Calculated properties

When Ca (α, Fm-3m) is measured, the standard entropy is 41.63 J/(mol K) (298 K). When hcp Ca (space group P63/mmc) is calculated with DFT-PBEsol, the entropy (298.15 K) is 42.65 J/(mol K).
When Ru (P63/mmc) is measured, the standard entropy is 6.82 cal/(mol K) (close-packed hexagonal). We ran DFT-PBEsol on hcp Ru and found that its entropy (298.15 K) is 27.45 J/(mol K).
We ran DFT-PBEsol on the potassium arsenide K₃As (space group P6₃/mmc, #194) and found that its entropy (298.15 K) is 195.88 J/(mol K).
We ran DFT-r2SCAN on the Ti-Ag compound TiAg₂ (space group P6/mmm, #191) and found that its entropy (298.15 K) is 114.78 J/(mol K).
We ran DFT-r2SCAN on TlAlPAs (space group R3m, #160) and found that its entropy (298.15 K) is 128.40 J/(mol K).
We ran PET-OMAD-S (machine-learned potential) on HgInSbSe (space group R3m) and found that its entropy (298.15 K) is 189.08 J/(mol K).
We ran PET-OMAD-S (machine-learned potential) on CuSiAsS (space group R3m, #160) and found that its entropy (298.15 K) is 113.40 J/(mol K).
We ran PET-OMAD-S (machine-learned potential) on EuGe2-type BaSi₂ (at 0.5 GPa) and found that its entropy (298.15 K) is 96.21 J/(mol K).
We ran DFT-PBEsol on the Nb-W compound NbW₃ (space group P4/mmm, #123) and found that its entropy (298.15 K) is 126.68 J/(mol K).
We ran DFT-PBEsol on CaSb (space group P63/mmc) and found that its entropy (298.15 K) is 82.04 J/(mol K).
We ran DFT-r2SCAN on Al₂CS (space group P4̄m2, #115) and found that its entropy (298.15 K) is 62.48 J/(mol K).
When SrMg₂SbBi (space group P3m1, #156) is calculated with DFT-r2SCAN, the entropy (298.15 K) is 195.65 J/(mol K).